Task: estimate the r2SCAN result for Hf2Pd2InSb (space group I-42d).
Answer: mean Hf Bader volume 15.7 Å^3, mean Pd Bader volume 23.0 Å^3, mean In Bader volume 22.9 Å^3 and mean Sb Bader volume 26.4 Å^3

Task: estimate the r2SCAN result for Ni3Zn3Ge (space group R-3m).
Answer: mean Ni Bader volume 12.3 Å^3, mean Zn Bader volume 12.6 Å^3 and mean Ge Bader volume 15.8 Å^3